Computed values

- magnesium aluminum silicide MgAl2Si2 (I-42d): r2SCAN mass density 2.14 g/cm³, signed distance to the hull of all other phases (positive above) 80 meV atom⁻¹, E_coh 3.63 eV/atom